First-principles data

hexagonal ZnMoO$_4$ in P6$_3$mc was studied in PBE, where its net magnetic moment equals 0.00 μB/atom.
Within r2SCAN, rhombohedral Cu$_3$ZnScS$_4$ in R3m is found to have a net magnetic moment of 0.00 μB/atom.